Calculated properties

Compound & Symmetry & Case & Theory & Remark & Result \\
\hline
GaPdDy & Pnma & - & DFT-r2SCAN & - & Im ε_inter at ħω = 0.5 eV 76; Im ε_inter at ħω = 0.75 eV 62; Im ε_inter at ħω = 1 eV 39; Im ε_inter at ħω = 1.25 eV 30; Im ε_inter at ħω = 1.5 eV 20; Im ε_inter at ħω = 2 eV 13 \\
CoCu₂Ba₂O₂S₂ & I4/mmm & - & DFT-r2SCAN & - & formation energy per atom -1.54 eV per atom \\
VCu₃SeS₃ & R3m & temperature: 300 K & DFT-r2SCAN & - & a-axis phonon thermal conductivity κph 8.7 W m⁻¹ K⁻¹; κL along b 8.7 W m⁻¹ K⁻¹; κ_lat (c axis) 9.7 W m⁻¹ K⁻¹ \\
RhNiFe & Imm2 & - & DFT-r2SCAN & - & mean interband ε″ (800–2500 nm) 38 \\
AuCoBa₂N & P4/mmm & (001) facet, half a plane of CoAu termination above Ba₂N & DFT-r2SCAN & - & displacement of surface cobalt atoms away from the middle of the slab -0.09 Å; displacement of surface gold atoms away from the middle of the slab 0.17 Å \\
Si₂SeS₃ & C2 & - & DFT-PBEsol & - & hole conductivity effective mass (directional harmonic mean) 1.068 mₑ; GH 18.24 GPa; modulus of elasticity (Hill average) 44.32 GPa; max. Γ phonon freq. (computed cell) 533.2 cm⁻¹; E_mix (ref. SiS₂ and SiSe₂, both I4̄2d) 4.944 meV atom⁻¹; Poisson's ratio (Hill) 0.215 \\
Ti8Pd3Ag & P4/mmm & - & DFT-r2SCAN & - & mean atoms-in-molecules (AIM) charge on Pd -1.47 e; mean atoms-in-molecules (AIM) charge on Ag -1.08 e \\
In₂AgAu₃ & P3m1 & - & DFT-PBEsol & - & mean density of states in a window of roughly ±0.2 eV centred on EF 0.320 states/eV per atom \\
ZnMg₃O₄ & P4̄3m & nitrogen incorporated on the oxygen sublattice & r2SCAN with HSE06 band edges & - & no. of unpaired electrons for defect charge +2 1; no. of unpaired electrons for defect charge +1 2; no. of unpaired electrons for defect charge 0 1; no. of unpaired electrons for defect charge -1 0.00 \\
InErO₃ & R3c & - & DFT-r2SCAN & - & electron Fröhlich coupling constant α 1.41; electron Fröhlich polaron binding energy E_pol 100.6 meV; mp* (large electron polaron) 0.467 mₑ; Fröhlich coupling constant for holes 3.64; Eb of the large hole polaron 268.4 meV \\
InK₃C₁₂O₁₂F₁₈ & P3̄ & - & DFT-HSE06 & - & computed E_gap 6.87 eV \\
brucite magnesium hydroxide & P3̄m1 & conduction-band electrons & HSE06 + SOC & - & peak thermoelectric power factor per relaxation time at room temperature 2.8 ×10¹⁰ W/(m K² s); peak thermoelectric power factor per relaxation time at 600 K 7.8 ×10¹⁰ W/(m K² s); peak thermoelectric power factor per relaxation time at 900 K 14 ×10¹⁰ W/(m K² s) \\
SbSiTe₃ & R3̄ & - & r2SCAN+rVV10, harmonic & - & min ω_opt(Γ) (r2SCAN, < 0 if imaginary) 40 cm⁻¹; highest zone-centre mode frequency from r²SCAN, neglecting LO–TO splitting 498 cm⁻¹; lowest phonon frequency at cell-doubling wave vectors from r2SCAN (negative values denote imaginary modes) 19 cm⁻¹; softest unstable phonon frequency calculated with the r2SCAN functional (negative, or 0 if there is none) 0 cm⁻¹; r²SCAN maximum phonon frequency ω_max 499 cm⁻¹; mode-averaged phonon frequency ω_avg from the r2SCAN meta-GGA 139 cm⁻¹ \\
hexagonal niobium diboride & - & - & DFT-r2SCAN & - & reflectance at 450 nm 63 %; reflectance at 550 nm 72 %; reflectance at 633 nm 69 %; reflectance at 650 nm 69 % \\
AgPdCaBa & C2 & - & PET-OMat-S (machine-learned potential) & - & average volume per atom 30.0 A^3/atom \\
silver orthosilicate & P4₂/n & - & GW (G₀W₀@r2SCAN) & - & computed E_gap 2.01 eV \\
Cu₂BaSb₄ & Fddd & - & r2SCAN+rVV10 & - & Im ε_inter at ħω = 0.5 eV 18; Im ε_inter at ħω = 0.75 eV 15; Im ε_inter at ħω = 1 eV 13; Im ε_inter at ħω = 1.25 eV 12; Im ε_inter at ħω = 1.5 eV 17; Im ε_inter at ħω = 2 eV 16 \\
GaZr₆Te₂ & P6̄2m & - & DFT-r2SCAN & - & formation energy per atom -0.69 eV per atom \\
HfOI₂ & R3m & at 1.5 GPa & r2SCAN+D3(BJ) & - & average volume per atom 22.9 A^3/atom \\
Ag₇Au₃ & C2/m & - & WC & - & mean density of states in a window of roughly ±0.2 eV centred on EF 0.260 states/eV per atom \\
Ga₇InN₈ & Cm & tin incorporated on the indium sublattice & DFT-HSE06 & further charges may be stable & charge-state transition level (+1/0) referenced to the VBM 2.67 eV; charge-state transition level (+1/0) under the CBM 0.02 eV \\
RuAgZn & P4/nmm & - & DFT-r2SCAN & - & average Bader volume of Ru 14.8 Å³; average Bader volume of Ag 17.1 Å³; average Bader volume of Zn 12.4 Å³ \\
NiRh3Ge & Cmcm & - & r2SCAN + SOC & - & Ni orbital moment for magnetization along the a axis 0.046 μB; Ni orbital moment for magnetization along the b axis 0.054 μB \\
Sr₃SiO(010) (Pnma) covered by In(110) (I4/mmm), lattice match 2 & - & - & r2SCAN+rVV10 & - & minimum atom–atom distance between film and substrate 2.14 Å; interfacial dipole energy 1.92 eV \\
NbBa₃P₃O & Pnma & temperature: 600 K & r2SCAN+rVV10 & - & κL along a in a single 100 nm grain 1.1 W m⁻¹ K⁻¹; lattice thermal conductivity along the b axis within a single 100 nm grain 1.1 W m⁻¹ K⁻¹; intragranular κ_lat along the c axis (grain size 100 nm) 0.61 W m⁻¹ K⁻¹ \\
corundum-type rhodium(III) oxide & - & temperature: 600 K & DFT-r2SCAN & - & κL 27 W m⁻¹ K⁻¹; lattice thermal conductivity κ_pure of isotopically pure material 27 W m⁻¹ K⁻¹; κ_lat (grain size 100 nm) 15 W m⁻¹ K⁻¹; lattice heat diffusivity 7.5 mm²/s; constant-volume volumetric heat capacity ρc_v 3.57 MJ/(m³ K); anharmonic phonon linewidth as a percentage of phonon frequency (weighted by heat capacity) 0.92 \\
PtHfSc & Pnma & nickel incorporated on the platinum sublattice, on 1 of 8 sublattice sites & DFT-HSE06 & - & mean density of states in a window of roughly ±0.4 eV centred on EF 0.413 states/eV per atom \\
Zn₂TlCs₃Br₈ & P3̄m1 & - & r2SCAN+rVV10 & - & energy above the hull (EAH) 49 meV atom⁻¹; atomization energy per atom 2.89 eV per atom; volumetric mass density 4.29 g/cc; ΔEf with SOC -1.452 eV per atom \\
C₁₅H₁₇NO & P2₁ & - & r2SCAN+rVV10 & - & energy above the hull (EAH) 217 meV atom⁻¹; atomization energy per atom 4.83 eV per atom; volumetric mass density 1.27 g/cc \\
MoSrF₆ & Fm3̄m & neutral strontium-site vacancy, supercell size: 32 atoms, reference: pure elements & DFT-r2SCAN & doubtful & formation enthalpy 6.92 eV \\
Hf₅ScSi₄ & P4/m & - & DFT-r2SCAN & - & stiffness matrix element C16 -0.8 GPa \\
Al₅Mn₂Ta & I4/mmm & - & DFT-r2SCAN & - & free-carrier plasma energy without interband screening 3.59 eV; minimum unscreened ħω_p over polarizations 3.32 eV; first (lowest) plasmon energy 17.79 eV; solar energy absorption of an opaque layer 44 %; visible transmittance T_vis at a film thickness of 10 nm 21 %; hyperbolic spectral bandwidth Δ(ħω) 0.00 eV \\